First-principles data

r²SCAN run on KRu2O8 in C2/m, no. 12 finished: magnetisation = 0.062 T, spin polarisation at Fermi level = 100 %
r²SCAN run on NiRu3Os6Cu6Zn2H2 in P3m1, no. 156 finished: volume = 12.1 Å³ per atom